tetragonal Ti₂NiIrCu₂Al₂ (P4̄m2)
functional: r2SCAN
absorption of a small sphere in water (400 to 700 nm): 13 μm²/μm³
absorption of a small sphere in water (700 to 1350 nm): 4.8 μm²/μm³

hexagonal AsTeCl (P6₃mc)
functional: rev-vdW-DF2
remark: doubtful
lattice constant c: 12.22 Å

Co₃W–a-ZrO₂ interface
functional: r2SCAN with HSE06 band edges
remark: a learned potential made the glass; doubtful
hole barrier: 3.545 eV

C14 Laves phase TaCo₂
functional: r2SCAN
resistivity times mean free path along worst axis: 14.5 ×10⁻¹⁶ Ω m²
spin polarisation of current: 16 %

InAlP2Se8 (P222)
functional: r2SCAN+rVV10
gap slope with pressure: 32.1 meV/GPa
computed gap slope with log volume: -0.34 eV
computed least direct gap slope with log volume: 0.40 eV
hydrostatic bulk modulus: 10.7 GPa

Nb2Ni9Au (P4/mmm)
functional: r2SCAN
reflectance (450 nm): 65 %
reflectance (550 nm): 62 %
reflectance (633 nm): 65 %
reflectance (650 nm): 65 %

orthorhombic Zr₃CP (Cmcm)
functional: r2SCAN
lattice constant a: 3.479 Å
lattice constant b: 11.05 Å
lattice constant c: 8.671 Å
density: 6.309 g/cm³
mean distance to the nearest neighbour: 2.376 Å
shortest distance between two atoms: 2.285 Å

wurtzite LaN (P63mc)
functional: r2SCAN
bulk over shear modulus: 4.23
longitudinal sound speed: 4.49 km/s
transverse sound speed: 1.90 km/s
mean sound speed: 2.15 km/s
Debye temperature: 229 K
minimum lattice thermal conductivity: 0.59 W/(m K)
experiment: LaN (B1, Fm-3m): Debye temperature = 300 K (calorimetric, computed per mole of metal atoms, not per mole of all atoms, low-temperature specific heat)

CdV2O(PO4)2 (Pnma)
functional: r2SCAN+U
effective density of valence states at 300 K: 8e+19 per cm³
distance to the next valence band of its spin: 0.00 eV
distance to the valence top of the other spin: 2.09 eV

trigonal ordered Mg₀.₅Cd₀.₅Te (P3m1)
functional: HSE06 + spin-orbit coupling
undoped Seebeck coefficient (900 K): -493 μV/K

CsH2PO4 (P21)
functional: r2SCAN
isochoric specific heat at 298 K: 0.486 J/(g K)

tetragonal K₃ReH₈ (I4̄2m)
functional: r2SCAN
electron effective mass: 1.80 electron masses

monoclinic C₂H₃KS₃ (P2₁/c)
functional: r2SCAN+rVV10
field gradient Vzz (K): 0.92 ×10²¹ V/m²
field gradient's asymmetry (K): 0.20
quadrupole coupling size (K): 1.34 MHz
highest NQR line (K): 0.675 MHz

orthorhombic Sr₂ZnP₂ (Ibam), point defect Pᵢ, under the most favorable growth conditions for the defect
functional: r2SCAN+rVV10 with HSE06 band edges
formation energy with Fermi level at valence band top (charge +3): 1.83 eV
formation energy with Fermi level at valence band top (charge +2): 1.36 eV
formation energy with Fermi level at valence band top (charge +1): 1.13 eV
formation energy with Fermi level at valence band top (charge 0): 1.91 eV
formation energy with Fermi level at valence band top (charge -1): 2.47 eV

bismuthinite (Bi₂S₃) (Pnma), biaxially strained by +0.75% in the (100) plane
functional: MACE-MPA-0+D3(BJ) (machine-learned potential)
remark: without LO-TO splitting
highest zone-center phonon: 299 cm⁻¹

film of tetragonal AgAlSe₂(101) on tetragonal AgGaSe₂(101)
functional: r2SCAN+rVV10 with HSE06 band edges
remark: not checked against measurements
valence offset (film less substrate): -0.35 eV
conduction offset (film less substrate): 0.58 eV

trigonal AcMnPtO₆ (P312)
functional: r2SCAN
mean spins with what they induce (Mn): 1.99 μB

C2H5BrN6PbS (P21/c)
functional: r2SCAN+rVV10
hole density of states mass: 8.5 m_e
effective density of valence states at 300 K: 6.2e+20 per cm³
distance to the next valence band: 0.00 eV

monoclinic K₂CeMgTe₄ (P2/m)
functional: r2SCAN+rVV10
electron density of states mass: 35 m_e
effective density of conduction states at 300 K: 5.2e+21 per cm³
distance to the next conduction band: 0.00 eV
hole mass: 1.9 m_e
hole density of states mass: 3.2 m_e
effective density of valence states at 300 K: 1.4e+20 per cm³

trigonal TiMn₂O₆ (P3̄1m)
functional: MS-B86bl
remark: not the ground state
largest spin moment on one atom: 2.688 μB

PtGeBi (P213)
functional: r2SCAN
absorption of a small sphere in water (400 to 700 nm): 11 μm²/μm³
absorption of a small sphere in water (700 to 1350 nm): 4.2 μm²/μm³

film of cubic SrS(100) on tetragonal GeO₂(100)
functional: r2SCAN+rVV10 with HSE06 band edges
valence offset (film less substrate): 1.34 eV
conduction offset (film less substrate): 1.01 eV

trigonal Na₂PtF₆ (P321), holes
functional: HSE06 + spin-orbit coupling
remark: The holes are so heavy that they may hop rather than move in bands, which the calculation assumes
Seebeck coefficient at 300 K (doping 1e+18 per cm³): 804 μV/K
Seebeck coefficient at 300 K (doping 1e+19 per cm³): 605 μV/K
Seebeck coefficient at 300 K (doping 1e+20 per cm³): 406 μV/K
Seebeck coefficient at 300 K (doping 1e+21 per cm³): 201 μV/K

InP
functional: PBE+D3
isotropic shear modulus: 31.3 GPa
isotropic Young's modulus: 80.8 GPa
isotropic Poisson's ratio: 0.293
elastic constant C11: 91.7 GPa
elastic constant C12: 51.8 GPa
elastic constant C13: 51.8 GPa
experiment: shear modulus = 34 GPa, Young's modulus = 89 GPa, Poisson's ratio = 0.369 (zincblende, single crystal, 300 K, stress and transverse strain within {111} plane, from measured elastic constants, ultrasonic wave velocities), C11 = 102.2 GPa (zinc-blende, single crystal, 298 K, average of three measurements, ultrasound velocity), C12 = 57.6 GPa (single crystal, 298 K)

hexagonal Y₃CuSnS₇ (P6₃), +3% equibiaxial strain in (0001), other strain components zero
functional: PBEsol
lowest optical phonon at the zone centre (negative if imaginary): 55.07 cm⁻¹
mean electronic relative permittivity: 8.146
long-wavelength refractive index (mean over directions): 2.854

Sr2Sc2(B2O5)(BO3)2 (P-1), La on Sr's site, in the growth that favours it most
functional: r2SCAN with HSE06 band edges
remark: further charges may be stable
formation energy with Fermi level in mid gap: -0.21 eV

hexagonal diamond Si, ε_[0001] = +1%, uniaxial
functional: r2SCAN
energy relative to the unstrained cell: 1.347 meV/atom
uniaxial stress, positive in tension: 2.147 GPa

orthorhombic Sr₂IrCuAl₄ (Amm2)
functional: r2SCAN
bulk modulus: 59 GPa

rhombohedral NaTlO₂ (R3̄m)
functional: r2SCAN
remark: without LO-TO splitting
highest zone-center phonon: 436 cm⁻¹

hexagonal Ni₇Pd (P6̄m2)
functional: r2SCAN
absorption of a small sphere in water (400 to 700 nm): 14 μm²/μm³
absorption of a small sphere in water (700 to 1350 nm): 3.4 μm²/μm³

Sr3MgSi2O8 (P-3m1)
functional: r2SCAN
mean Bader charge (Sr): 1.64 e
mean Bader charge (Mg): 1.77 e
mean Bader charge (Si): 3.30 e
mean Bader charge (O): -1.66 e

KVCl6 (F-43m), +2% uniaxial strain along [111]
functional: SevenNet-0 (machine-learned potential)
energy relative to the unstrained cell: 0.331 meV/atom
uniaxial stress, positive in tension: 0.173 GPa